Q: What does revTPSS give for MgSc2C2 (P-6m2)?
A: The volume of the conventional unit cell is 78.63 Å³ and the number of formula units Z is 1.

Q: What does PET-MAD-S 1.6 (machine-learned potential) give for Ag5CuSb2 (Pm)?
A: The volume of the conventional unit cell (Z = 1) is 149.8 Å³ and the volume per atom is 18.72 Å³.

Q: What does GGA-PBEsol give for ordered Si0.5Ge0.5 (Ama2)?
A: The volume of the conventional unit cell (16 atoms) is 340.6 Å³.

Task: estimate the HSE result for Cd4P2I3 (Pbca).
Answer: volume of the conventional unit cell (Z = 8) 2138 Å³

Q: What does WC give for Hf2AlO (P63/mmc)?
A: The volume of the conventional unit cell is 122.1 Å³ and the number of atoms in the cell is 8.

Q: What does GGA-PBEsol give for monoclinic LiVO3?
A: The volume of the conventional unit cell (40 atoms) is 460.5 Å³.

Q: What does r²SCAN give for AgCu2TaS4 (I-42m)?
A: The volume of the conventional unit cell is 321.9 Å³ and the number of formula units Z is 2.

Q: What does GFN1-xTB (tight binding) give for InN?
A: The volume of the conventional unit cell is 69.66 Å³ and the number of atoms in the cell is 4.

Q: What does GGA-PBEsol give for HfTaTi2Si4 (Pmmm)?
A: The volume of the conventional unit cell is 122.2 Å³ and the number of formula units Z is 1.

Q: What does CHGNet 0.3.0 (machine-learned potential) give for hcp Tm (P63/mmc)?
A: The volume of the conventional unit cell is 60.24 Å³ and the number of atoms in the cell is 2.

Q: What does SevenNet-l3i5 (machine-learned potential) give for Nb3Te4 (P63/m)?
A: The volume of the conventional unit cell (14 atoms) is 370.9 Å³.

Task: estimate the r²SCAN result for MgBO2F (P21/c).
Answer: volume of the conventional unit cell (Z = 4) 173.4 Å³